Calculated properties

HSE06+D3 run on Au3SBr (No. 160) finished: calculated band gap = 2.90 eV
HSE06 hybrid DFT run on SrMg3TiN4 (Cm) finished: calculated band gap = 3.38 eV
GW (G0W0 from r2SCAN) run on Ag2MgGeS4 (No. 82) finished: calculated band gap = 2.60 eV
HSEsol run on Cd3SnTe4 (No. 160), on the lattice of SnGe3Te4 finished: calculated band gap = 0.00 eV
DFT (PBEsol) run on Ba3AlAs3 (No. 64) finished: calculated band gap = 0.58 eV
PBE+D3(BJ) run on Sb2GaP2As (No. 119) finished: calculated band gap = 0.00 eV
DFT (PBEsol) run on C15 ZrV2 (No. 227) finished: calculated band gap = 0.00 eV [lab value: band gap 0 eV (a metal, no gap)]
HSE06 hybrid DFT run on BaAgSb (No. 194) finished: calculated band gap = 0.50 eV
an optimally tuned hybrid with spin-orbit coupling run on BaGeH3 (No. 12) finished: calculated band gap = 1.98 eV
HSE06 hybrid DFT run on Cd2SnSe4 (Imma) finished: calculated band gap = 0.26 eV
HSE06@PBE run on Li2CaPbO4 (No. 121), on the lattice of Li2CaGeO4 finished: calculated band gap = 3.18 eV
HSE06 hybrid DFT run on RbTlF2 (R-3m) finished: calculated band gap = 4.63 eV